Simulation summary

Q: What does r2SCAN give for amorphous Fe78B12Nb10 (remark: a learned potential made the glass; this method failed its lab check)?
A: The κph at 300 K is 0.84 W/m·K.